Calculated properties

Crystal & Space group & Method & Unit cell volume [Å³] & Number of atoms in the cell \\
\hline
LuPb$_2$ intermetallic & I4/mmm & r2SCAN+rVV10 & 164.2 & 6 \\